{"formula": "triclinic Ba5Ti2N6", "sg": "P-1, no. 2", "xc": "DFT-r2SCAN", "square root of the a-axis mean-square displacement of N at 298 K [angstrom]": 0.120, "root mean square displacement (RMSD) of N along the crystallographic b axis at 298 K [angstrom]": 0.111, "rms thermal displacement of N atoms parallel to c at 298 K [angstrom]": 0.114}
{"formula": "La1.25Gd0.75O3", "sg": "Ia-3, no. 206", "case": "random solid solution", "xc": "DFT-r2SCAN", "E_f [eV atom⁻¹]": -3.7}
{"formula": "cubic NpPt2", "sg": "Fd-3m, no. 227", "xc": "PET-OMat-S (machine-learned potential)", "average volume per atom [Å³ per atom]": 19}
{"formula": "ScMg4Ag", "sg": "P4/mmm", "xc": "DFT-r2SCAN", "density of electronic states at εF [per eV per atom]": 0.55}
{"formula": "tetragonal SrSnSb2", "sg": "I4/mcm, no. 140", "xc": "r²SCAN+rVV10", "σ_abs/V for a small spherical nanoparticle in water at λ = 400–700 nm [μm²/μm³]": 8.8, "σ_abs/V for a small spherical nanoparticle in water at λ = 700–1350 nm [μm²/μm³]": 2.4}
{"formula": "orthorhombic Pb4S3Se", "sg": "Amm2, no. 38", "xc": "r²SCAN+rVV10", "average electron effective mass [mₑ]": 0.24}
{"formula": "monoclinic Sr4O3F2", "sg": "C2/m, no. 12", "xc": "HSEsol", "computed VBM–CBM gap [eV]": 4.7}
{"formula": "trigonal LaYCu2O4", "sg": "P-3m1, no. 164", "xc": "DFT-r2SCAN", "remark": "has imaginary modes", "frequency of the most unstable phonon mode [cm-1]": -32, "phonon cutoff frequency [cm-1]": 720}
{"formula": "orthorhombic Sr3In3Ga8", "sg": "Immm, no. 71", "xc": "DFT-r2SCAN", "mean atoms-in-molecules (AIM) charge on Sr [e]": 1.34, "mean atoms-in-molecules (AIM) charge on In [e]": -0.21, "mean atoms-in-molecules (AIM) charge on Ga [e]": -0.43}
{"formula": "trigonal La2Ni4InAl", "sg": "P-3m1, no. 164", "xc": "DFT-r2SCAN", "In NQCC (absolute value) [MHz]": 391, "highest ν_NQR(In) [MHz]": 65.2, "electric field gradient Vzz at Al [×10²¹ V/m²]": 3.90, "electric field gradient asymmetry η at the aluminum nucleus": 0.00, "Al NQCC (absolute value) [MHz]": 13.8, "highest ν_NQR(Al) [MHz]": 4.15}
{"formula": "tetragonal Eu2MgWO6", "sg": "I4/m, no. 87", "xc": "DFT-r2SCAN", "closest W–O contact distance [angstrom]": 1.93, "closest Mg–O contact distance [angstrom]": 2.05, "closest Eu–O contact distance [angstrom]": 2.54}
{"formula": "amorphous Si0.63Ge0.26Nb0.11O2.06", "xc": "r²SCAN+rVV10", "remark": "a learned potential made the glass; this method failed its lab check; its conductivities tend to be low", "κAF at 100 K [W/(m K)]": 0.413, "κAF at 150 K [W/(m K)]": 0.537, "κAF at 200 K [W/(m K)]": 0.616, "κAF at 250 K [W/(m K)]": 0.672, "κAF at 400 K [W/(m K)]": 0.771, "κAF at 500 K [W/(m K)]": 0.807}
{"formula": "tetragonal CuZn2GaS4", "sg": "I-4, no. 82", "xc": "DFT-PBEsol", "remark": "without LO-TO splitting", "highest Γ-point phonon frequency [cm-1]": 356}
{"formula": "orthorhombic Cr2FeIrN", "sg": "Pmm2, no. 25", "xc": "DFT-r2SCAN", "single-crystal elastic constant C11 [GPa]": 374, "single-crystal elastic constant C12 [GPa]": 108, "single-crystal elastic constant C13 [GPa]": 101, "single-crystal elastic constant C22 [GPa]": 324, "single-crystal elastic constant C23 [GPa]": 108, "single-crystal elastic constant C33 [GPa]": 377}
{"formula": "IrZn6", "sg": "Cmmm", "xc": "DFT-r2SCAN", "unscreened intraband plasma energy [eV]": 5.31, "lowest of the three principal unscreened plasma energies [eV]": 4.37, "lowest bulk plasmon energy [eV]": 14.50, "αs (opaque sample) [%]": 42, "luminous transmittance of a 10 nm thick film [%]": 32, "hyperbolic bandwidth [eV]": 0.00}
{"formula": "monoclinic bismuth iron oxide", "sg": "P21, no. 4", "lab value": "BiFeO3 (perovskite): saturation moment per atom 0.01 μB (in a saturating field, 5 K, weak ferromagnetism of canted antiferromagnet, epitaxial film, SQUID magnetometry)", "xc": "DFT-HSE06", "net spin moment [μB per atom]": 0.0}